Computed values

Sr3SSe2 (P-3m1, No. 164) | PBEsol on HSE06 bands + SOC | directionally averaged electron mobility at 300 K: 50.18 cm² V⁻¹ s⁻¹ | 300 K electron mobility parallel to the basal plane: 50.26 cm² V⁻¹ s⁻¹ | electron mobility parallel to c at 300 K: 50.02 cm² V⁻¹ s⁻¹
Ge2Si (P3m1, No. 156) | PBEsol on HSE06 bands + SOC (remark: doubtful) | directionally averaged electron mobility at 300 K: 918.0 cm² V⁻¹ s⁻¹ | 300 K electron mobility parallel to the basal plane: 932.7 cm² V⁻¹ s⁻¹ | electron mobility parallel to c at 300 K: 888.6 cm² V⁻¹ s⁻¹ | electron mobility at 300 K averaged over directions in the strained plane: 932.7 cm² V⁻¹ s⁻¹ | electron mobility μ⊥ (perpendicular to the strained plane, T = 300 K): 888.6 cm² V⁻¹ s⁻¹ | directionally averaged hole mobility at 300 K: 1905 cm² V⁻¹ s⁻¹
Sr2AuSb (Fm-3m) | PBEsol on HSE06 bands + SOC | directionally averaged electron mobility at 300 K: 332.1 cm² V⁻¹ s⁻¹ | directionally averaged hole mobility at 300 K: 398.4 cm² V⁻¹ s⁻¹
ZrLiNO (P-6m2, No. 187) | PBEsol on HSE06 bands + SOC | directionally averaged electron mobility at 300 K: 92.72 cm² V⁻¹ s⁻¹ | 300 K electron mobility parallel to the basal plane: 134.8 cm² V⁻¹ s⁻¹ | electron mobility parallel to c at 300 K: 8.581 cm² V⁻¹ s⁻¹
Sc2InN3 (P-3m1), -1.2% biaxial strain in the (0001) plane | PBEsol on HSE06 bands + SOC | directionally averaged electron mobility at 300 K: 228.5 cm² V⁻¹ s⁻¹ | electron mobility at 300 K averaged over directions in the strained plane: 242.0 cm² V⁻¹ s⁻¹ | electron mobility μ⊥ (perpendicular to the strained plane, T = 300 K): 201.3 cm² V⁻¹ s⁻¹ | directionally averaged hole mobility at 300 K: 264.8 cm² V⁻¹ s⁻¹ | 300 K average hole mobility in the plane of the applied strain: 337.7 cm² V⁻¹ s⁻¹ | μh (300 K, perpendicular to the strained plane): 118.9 cm² V⁻¹ s⁻¹